Computed values

## rhombohedral NaAg<sub>2</sub>YCl<sub>6</sub> (No. 148)
hybrid DFT (HSE06) results
unit cell volume (hexagonal axes): 807.7 Å³
number of formula units Z: 3

## Hf2WV2Se10 (P-3m1)
DFT (LDA) results
remark: doubtful
unit cell volume: 300.5 Å³
number of formula units Z: 1

## NaLiRe2N4 (P-3m1)
DFT (r2SCAN) results
unit cell volume: 78.56 Å³
number of atoms in the cell: 8
volume per atom: 9.820 Å³

## monoclinic LN (LiNbO<sub>3</sub>) (No. 12)
DFT (LDA) results
unit-cell volume: 233.1 Å³
number of atoms in the cell: 20